Calculated properties

At the r2SCAN meta-GGA level, ScSi2 (space group Cmcm, No. 63) (remark: without LO-TO splitting) shows a top zone-centre optical mode of 454 1/cm.